First-principles data

Formula  Symmetry  Method  Remark  Spin magnetic moment μ$_{S}$ on the cobalt atom [μ_B]  lab value
Co2SiO4  Pnma  revPBE+D3  D3 may have made this false  2.47  ordered moment = 3.3 μB (olivine, for Co, neutron diffraction)
CdI2-type cobalt(II) iodide  -  RPBE  it relaxed far from the starting structure  2.39  -